Simulation summary

| Formula | Symmetry | Theory | Result |
|---|---|---|---|
| In | Im-3m | PW91 | cell volume V 56.47 Å³; number of atoms in the cell 2 |
| RuTlO3 | Pm-3m | r2SCAN | cell volume V (5 atoms) 60.95 Å³ |
| Zr2TiKO6 | Amm2 | SevenNet-0 (machine-learned potential) | cell volume V (Z = 2) 290.3 Å³ |
| tetragonal PbTeO3 | - | r2SCAN | cell volume V 345.2 Å³; number of atoms in the cell 20 |
| AuIr | Pm-3m | rSCAN | cell volume V (2 atoms) 32.09 Å³ |
| Ge2Te3 | R-3m | rev-vdW-DF2 | cell volume V (hexagonal axes) 409.6 Å³; number of formula units Z 3 |
| MgInO5P | Pnma | r2SCAN+rVV10 | cell volume V 383.4 Å³; number of atoms in the cell 32; volume per atom 11.98 Å³ |
| Zn3Hg2Mg2S7 | Cm | PBEsol | cell volume V 609.7 Å³; number of formula units Z 2 |
| ULi2Se3 | C2/m | r2SCAN | cell volume V 551.8 Å³; number of atoms in the cell 24 |
| Nb | - | PBE | cell volume V (2 atoms) 36.17 Å³ |
| Mo6VNb5Si4 | C2 | r2SCAN+D3(BJ) | cell volume V 479.1 Å³; number of atoms in the cell 32 |
| Pt6ScY2Ca3 | C2 | r2SCAN+SOC | cell volume V 521.4 Å³; number of atoms in the cell 24; volume per atom 21.72 Å³ |
| AuCu3-type In3Sc | - | LDA | cell volume V 85.24 Å³; number of atoms in the cell 4; volume per atom 21.31 Å³ |
| ZnBe4S5 | I-4 | r2SCAN | cell volume V 308.0 Å³; number of atoms in the cell 20 |
| IrSbTe | P213 | r2SCAN+D4 | cell volume V 265.2 Å³; number of formula units Z 4 |
| Cr2CoGeO6 | R3 | r2SCAN+U | cell volume V (hexagonal axes) 293.7 Å³; number of formula units Z 3 |
| CaCuZn2Se4 | I-42m | PBEsol | cell volume V (Z = 2) 389.9 Å³ |
| Ga2VZr6 | P-62m | MACE-MPA-0 (machine-learned potential) | cell volume V (Z = 1) 182.5 Å³; volume per atom 20.28 Å³ |
| GaTlBr3 | P21/c | r2SCAN+rVV10 | cell volume V (20 atoms) 651.6 Å³ |
| PtVSi | F-43m | PBEsol | cell volume V (Z = 4) 191.1 Å³ |
| SrNa2SbF | P4/mmm | LDA | cell volume V (5 atoms) 108.8 Å³ |
| AuK4BO3 | P-6m2 | r2SCAN+rVV10 | cell volume V (9 atoms) 185.7 Å³; volume per atom 20.63 Å³ |
| VCa2N3 | C2/c | r2SCAN+rVV10 | cell volume V (Z = 8) 663.4 Å³ |
| ordered Mg0.2Zn0.8S | R3m | r2SCAN+rVV10 | cell volume V (hexagonal axes, 30 atoms) 598.5 Å³; volume per atom 19.95 Å³ |